{"compound": "BaAgAu2Ga2", "space_group": "P-3m1", "method": "r²SCAN", "average volume per atom [Å3/atom]": 22.6}
{"compound": "BiInS", "space_group": "C2/m", "method": "r2SCAN+rVV10", "formation energy relative to the convex hull [meV atom⁻¹]": 50, "E_coh [eV per atom]": 3.18, "crystallographic density Dx [g cm⁻³]": 6.59, "E_form (SOC) [eV per atom]": -0.410}
{"compound": "Cr(C3H6O)2(SCN)2", "space_group": "P-1", "method": "r2SCAN+rVV10", "second-order elastic constant C44 [GPa]": 4.4, "second-order elastic constant C55 [GPa]": 4.1, "second-order elastic constant C66 [GPa]": 7.1, "second-order elastic constant C14 [GPa]": 2.3, "second-order elastic constant C15 [GPa]": -2.9, "second-order elastic constant C16 [GPa]": -2.6}
{"compound": "TiZrC", "space_group": "R-3m", "method": "SG4", "average volume per atom [Å3/atom]": 14.8}
{"compound": "IrGa2Al6", "space_group": "P-62m", "method": "r²SCAN", "number of 3p electrons per aluminum atom in filled states": 1.9, "occupied Al 3p band centre relative to EF [eV]": -4.37}
{"compound": "Na3HBrCl", "space_group": "P2_1/m", "method": "r2SCAN+rVV10", "mh* along [101] [m_0]": 7.1, "hole mass along the b-axis [m_0]": 7.1}
{"compound": "C12H16N6O10", "space_group": "P-1", "method": "r2SCAN+rVV10", "average Bader volume of C [Å3]": 7.7, "average Bader volume of H [Å3]": 2.7, "average Bader volume of O [Å3]": 16.0, "average Bader volume of N [Å3]": 11.8}
{"compound": "Ag2UO4", "space_group": "I4/mmm", "method": "PBEsol", "average electron effective mass [m_0]": 0.40}
{"compound": "BaRuTeO6", "space_group": "P312", "system": "at T = 600 K", "method": "r²SCAN", "percentage ratio of third-order to harmonic forces under classical thermal sampling": 21, "four-phonon percentage of the total scattering rate of heat-carrying phonons": 11, "percentage of lattice thermal conductivity from wave-like tunnelling": 13}
{"compound": "KNa2HgF6", "space_group": "R3", "method": "r²SCAN", "total magnetic moment per atom [μB/atom]": 0.10}
{"compound": "SrAu2GaSn", "space_group": "P4/nmm", "method": "r²SCAN", "unscreened intraband plasma energy [eV]": 5.26, "lowest of the three principal unscreened plasma energies [eV]": 2.90, "lowest volume plasmon energy Ep [eV]": 12.13, "LSPR quality factor −ε′/ε″ (λ = 633 nm)": 0.65, "solar-weighted absorptance of an optically thick sample [%]": 33, "fraction of daylight transmitted by a 10-nm-thick film [%]": 30}
{"compound": "PdNi6", "space_group": "R-3m", "method": "r²SCAN", "average volume per atom [Å3/atom]": 11.3}